IrCu5Al (R3m) | DFT-PBEsol | unit-cell volume (hexagonal axes, Z = 3) 259.4 Å³
LaNi2Ag3 (P6/mmm) | SevenNet-l3i5 (machine-learned potential) | conventional cell volume (6 atoms) 111.4 Å³
Pd3PtZnCd (I4/mmm) | r2SCAN+SOC | unit cell volume (24 atoms) 366.9 Å³
HfTaN3 (Pcca) | DFT (r2SCAN) | conventional cell volume (Z = 16) 968.8 Å³ | volume per atom 12.11 Å³
Na4ReO4N (I4) | DFT (r2SCAN) | unit-cell volume (Z = 2) 250.6 Å³
PbHg6Te7 (R3m) | DFT-PBE | unit cell volume (hexagonal axes) 1615 Å³ | number of atoms in the cell 42 | volume per atom 38.45 Å³
Fe7Co3PdNi3 (P4mm) | DFT-PBEsol | unit cell volume 157.2 Å³ | number of atoms in the cell 14 | volume per atom 11.23 Å³
RhPd8 (I4/mmm) | DFT-PBEsol | volume of the unit cell 259.5 Å³ | number of formula units Z 2